{"formula": "CaRhBi2", "sg": "P4/nmm, no. 129", "xc": "r2SCAN+rVV10", "optical dielectric constant (real part, 633 nm)": -9.9, "imaginary part of the dielectric function at 633 nm": 16}
{"formula": "TiPd", "sg": "P4/mmm, no. 123", "xc": "r²SCAN", "optical dielectric constant (real part, 633 nm)": -5.4, "imaginary part of the dielectric function at 633 nm": 15}
{"formula": "hexagonal Y3Ge5", "sg": "P-62c, no. 190", "xc": "r²SCAN", "optical dielectric constant (real part, 633 nm)": 4.1, "imaginary part of the dielectric function at 633 nm": 26}
{"formula": "CoCuZnGa", "sg": "P4mm, no. 99", "xc": "r²SCAN", "optical dielectric constant (real part, 633 nm)": -4.7, "imaginary part of the dielectric function at 633 nm": 15}
{"formula": "Mg2NbIr3", "sg": "Cmmm", "xc": "r²SCAN", "optical dielectric constant (real part, 633 nm)": 7.6, "imaginary part of the dielectric function at 633 nm": 20}
{"formula": "Y2MgRu5B2", "sg": "P4/mbm, no. 127", "xc": "r²SCAN", "optical dielectric constant (real part, 633 nm)": -7.3, "imaginary part of the dielectric function at 633 nm": 14}
{"formula": "WMo2", "sg": "Cmmm", "xc": "r²SCAN", "optical dielectric constant (real part, 633 nm)": 3.8, "imaginary part of the dielectric function at 633 nm": 27}
{"formula": "CaLa2Cu", "sg": "P4/mmm, no. 123", "xc": "r²SCAN", "optical dielectric constant (real part, 633 nm)": -7.6, "imaginary part of the dielectric function at 633 nm": 14}
{"formula": "Mg4CuIn3", "sg": "P4/mmm, no. 123", "xc": "r²SCAN", "optical dielectric constant (real part, 633 nm)": -33, "imaginary part of the dielectric function at 633 nm": 18}
{"formula": "RbCd2F6", "sg": "P-31m", "xc": "r²SCAN", "optical dielectric constant (real part, 633 nm)": 0.15, "imaginary part of the dielectric function at 633 nm": 2.4}
{"formula": "Rh3Zn2Si", "sg": "Cmmm, no. 65", "xc": "r²SCAN", "optical dielectric constant (real part, 633 nm)": 2.7, "imaginary part of the dielectric function at 633 nm": 18}
{"formula": "Zr2CoRu", "sg": "P4/mmm", "xc": "r²SCAN", "optical dielectric constant (real part, 633 nm)": 8.0, "imaginary part of the dielectric function at 633 nm": 18}
{"formula": "TaNi9Ge2", "sg": "P4/mmm, no. 123", "xc": "r²SCAN", "optical dielectric constant (real part, 633 nm)": -7.5, "imaginary part of the dielectric function at 633 nm": 26}
{"formula": "ScTiMo2C3", "sg": "Cm, no. 8", "xc": "r²SCAN", "optical dielectric constant (real part, 633 nm)": 3.5, "imaginary part of the dielectric function at 633 nm": 19}
{"formula": "SrPdPtSn2", "sg": "I-4m2", "xc": "r²SCAN", "optical dielectric constant (real part, 633 nm)": -4.6, "imaginary part of the dielectric function at 633 nm": 8.4}
{"formula": "ScNi", "sg": "Pm-3m, no. 221", "xc": "r²SCAN", "optical dielectric constant (real part, 633 nm)": -0.97, "imaginary part of the dielectric function at 633 nm": 6.5}